Calculated properties

CaH2P2O7 (space group C2/c), N on O's site, site 4e at 0 0.53 0.25, in the growth that favours it most | r2SCAN with HSE06 band edges | E$_{form}$ (E$_F$ at midgap): 2.35 eV
monoclinic aluminum orthoniobate, F substituting for O (F$_{\mathrm{O}}$), site 4i at 0.37 0 0.81, in the growth that favours it most | r2SCAN with HSE06 band edges (remark: further charges may be stable) | E$_{form}$ (E$_F$ at midgap): -0.89 eV
SrCaMgSbAs (space group #36), interstitial H atom (H$_{\mathrm{i}}$), in the growth that favours it most | r2SCAN+rVV10 with HSE06 band edges | E$_{form}$ (E$_F$ at midgap): 1.35 eV
ZnTe (space group P63mc), Sb on Te's site, site 2b at 1/3 2/3 0.47, in the growth that favours it most | r2SCAN+rVV10 with HSE06 band edges | E$_{form}$ (E$_F$ at midgap): 0.09 eV
MgZnSeS (space group P3m1), Al on Zn's site, in the growth that favours it most | r2SCAN with HSE06 band edges | E$_{form}$ (E$_F$ at midgap): -0.65 eV
X1-yttrium oxyorthosilicate, Al substituting for Si (Al$_{\mathrm{Si}}$), in the growth that favours it most | r2SCAN with HSE06 band edges (remark: further charges may be stable) | E$_{form}$ (E$_F$ at midgap): -0.11 eV
Y$_2$Mo$_4$O$_{15}$ (space group #14), C substituting for O (C$_{\mathrm{O}}$), site 4e at 0.26 0.64 0.38, in the growth that favours it most | r2SCAN with HSE06 band edges (remark: further charges may be stable) | E$_{form}$ (E$_F$ at midgap): 5.32 eV
zinc blende cadmium(II) selenide, Se vacancy (V$_{\mathrm{Se}}$), in the growth that favours it most | r2SCAN+rVV10 with HSE06 band edges | E$_{form}$ (E$_F$ at midgap): 1.19 eV